Calculated properties

- cobalt monoboride (space group Pnma): DFT-PBEsol cell volume V 60.54 Å³, number of atoms in the cell 8
- copper aluminium disulphide (space group P3m1): DFT-HSE06 unit cell volume 75.51 Å³, number of formula units Z 1
- InGaAlP3 (space group P3m1): MACE-MPA-0 (machine-learned potential) volume of the unit cell (6 atoms) 136.2 Å³
- CdGe2I6 (space group C2/m): DFT (LDA) volume of the conventional unit cell (Z = 2) 602.1 Å³, volume per atom 33.45 Å³
- Pb2La2O7 (space group Imma): DFT-r2SCAN cell volume 667.9 Å³, number of atoms in the cell 44
- elemental ruthenium (space group Fm-3m): EAM (force field) unit cell volume (4 atoms) 57.25 Å³
- CoNi2Be7 (space group P4/mmm): DFT-r2SCAN cell volume (10 atoms) 83.70 Å³
- Ge2SiO6 (space group C2): DFT-r2SCAN volume of the unit cell (18 atoms) 238.1 Å³
- MgSn2Pb2Se5 (space group Cm): DFT-r2SCAN unit cell volume 543.6 Å³, number of atoms in the cell 20
- Ca2AlNbO6 (space group P21/c): DFT-HSE06 conventional cell volume (20 atoms) 220.4 Å³, volume per atom 11.02 Å³
- BaAu2SnSi (space group P4/nmm): DFT-r2SCAN volume of the unit cell (Z = 2) 236.0 Å³
- alpha-niobium hemicarbide (space group Pnma): DFT-PBEsol unit cell volume 164.5 Å³, number of atoms in the cell 12
- Ti3TaIn2 (space group P4/mmm): DFT-r2SCAN unit cell volume 111.2 Å³, number of atoms in the cell 6
- GaAlBAs3 (space group Imm2): DFT-r2SCAN cell volume V (12 atoms) 235.4 Å³
- Ti4NbBi4 (space group I4/m): DFT-PBEsol conventional cell volume 399.2 Å³, number of atoms in the cell 18
- NbMo4Pt2Al (space group P-4m2): r2SCAN+SOC unit cell volume 125.4 Å³, number of atoms in the cell 8
- germanium disulphide-II: DFT-PBEsol unit-cell volume (12 atoms) 280.1 Å³
- Y6CoCu5 (space group Immm): DFT-r2SCAN unit cell volume (24 atoms) 488.2 Å³, volume per atom 20.34 Å³
- WPd2 (space group I4/mmm): DFT-r2SCAN cell volume 90.39 Å³, number of atoms in the cell 6
- zinc silicon nitride (space group P-6m2): r2SCAN+rVV10 cell volume (4 atoms) 45.65 Å³
- ZrGe2SiO8 (space group Cmmm): DFT-r2SCAN volume of the unit cell (24 atoms) 235.2 Å³
- CaMgAl3 (space group I-4m2): DFT-r2SCAN unit cell volume 222.5 Å³, number of atoms in the cell 10
- RuOsAl4 (space group Cmmm): DFT (LDA) unit cell volume 161.4 Å³, number of formula units Z 2, volume per atom 13.45 Å³
- HoScS3 (space group Pnma): DFT-r2SCAN conventional cell volume (20 atoms) 421.4 Å³, volume per atom 21.07 Å³
- Mo2PtNi (space group Pmmm): vdW-DF-cx unit cell volume 55.96 Å³, number of atoms in the cell 4, volume per atom 13.99 Å³
- 4H-stannic sulfide: r2SCAN+rVV10 unit cell volume (6 atoms) 138.1 Å³, volume per atom 23.02 Å³
- ScTh3P2O3N (space group Imm2): DFT-r2SCAN conventional cell volume (Z = 2) 376.8 Å³
- CdTaSbO6 (space group F-43m): SevenNet-0+D3(BJ) (machine-learned potential) volume of the unit cell 485.1 Å³, number of formula units Z 4
- LaCo2Ni3 (space group Pmma): DFT-r2SCAN unit cell volume (12 atoms) 172.6 Å³
- YClAt2 (space group R3m): r2SCAN+D3(BJ) volume of the unit cell (hexagonal axes, Z = 3) 435.2 Å³, volume per atom 36.27 Å³
- Ga2AlInSb4 (space group Pmm2): DFT-PBE volume of the conventional unit cell 507.7 Å³, number of formula units Z 2, volume per atom 31.73 Å³
- Sc3MgPd4 (space group I4/mmm): DFT-r2SCAN unit-cell volume (Z = 2) 278.1 Å³